First-principles data

Compound  Space group  Method  Result
C$_{19}$H$_{17}$NS  P$\bar{1}$, no. 2  r2SCAN+rVV10  m$_h$* (13° from b) 13 m_e; m$_h$* at 23° from [011] 26 m_e; m$_h$* (13° from a*) 37 m_e
CsRbCuAs  Ama2, no. 40  r2SCAN+rVV10  effective hole mass along the crystallographic c axis 1.7 m_e; hole mass along the a-axis 2.6 m_e; b-axis hole mass m$_h$,b 4.9 m_e
Cs$_3$RbV$_2$O$_7$  C2/m, no. 12  DFT (r2SCAN)  hole effective mass at 10° from the a axis 7.1 m_e; b-axis hole mass m$_h$,b 16 m_e; m$_h$* (10° from c*) 41 m_e
BiNi$_2$SbO$_6$  R3, no. 146  r2SCAN+U  effective mass of holes in the a–b plane 4.7 m_e; effective hole mass along the crystallographic c axis 3.5 m_e
MnB$_2$I$_8$  C2/m, no. 12  r2SCAN+U+rVV10  m$_h$* at 16° from [10$\bar{1}$] 0.68 m_e; b-axis hole mass m$_h$,b 1.1 m_e; m$_h$* at 19° from [101] 9.6 m_e
TlPbSbCl6  P-31c  r2SCAN+rVV10  effective mass of holes in the a–b plane 0.87 m_e; effective hole mass along the crystallographic c axis 0.77 m_e
Cs$_3$TlBr$_4$  P2/c, no. 13  r2SCAN+rVV10  effective hole mass along the crystallographic c axis 3.1 m_e; effective mass of holes normal to the (100) plane 4.0 m_e; b-axis hole mass m$_h$,b 4.2 m_e
TbDyO$_2$(CN$_2$)  P3m1, no. 156  DFT (r2SCAN)  effective mass of holes in the a–b plane 2.8 m_e; effective hole mass along the crystallographic c axis 3.2 m_e
Mg$_3$Ga$_2$S$_6$  R3, no. 146  DFT (r2SCAN)  effective mass of holes in the a–b plane 5.9 m_e; effective hole mass along the crystallographic c axis 0.95 m_e
Cs2CuH5  I4mm  DFT (r2SCAN)  effective mass of holes in the a–b plane 1.4 m_e; effective hole mass along the crystallographic c axis 27 m_e
HgBeS$_2$  I$\bar{4}$2d, no. 122  DFT (r2SCAN)  effective mass of holes in the a–b plane 0.99 m_e; effective hole mass along the crystallographic c axis 0.75 m_e
C$_{17}$H$_{16}$ClNO  P2$_1$, no. 4  r2SCAN+rVV10  hole mass along the a-axis 1.4 m_e; b-axis hole mass m$_h$,b 34 m_e